Calculated properties

| Compound | Space group | Case | Functional | Remark | Result |
|---|---|---|---|---|---|
| zinc-blende SiGe | F-43m | B on Si's site next to interstitial F, an ordered alloy | HSE06 hybrid DFT | B_Si–F_i(0) can rearrange into a lower defect; B_Si–F_i can rearrange into a lower defect; B_Si(-1) can rearrange into a lower defect; F_i(+1) can rearrange into a lower defect; F_i can rearrange into a lower defect | binding energy (positive if they attract) (Fermi level at the valence band's top) 0.51 eV |
| wurtzite GaN | P63mc | Mg on Ga's site next to interstitial Ga | HSE06 hybrid DFT | Mg_Ga–Ga_i(+2) has rearranged away from the named sites | binding energy (positive if they attract) (Mg_Ga(-1) + Ga_i(+3) → Mg_Ga–Ga_i(+2)) 3.97 eV |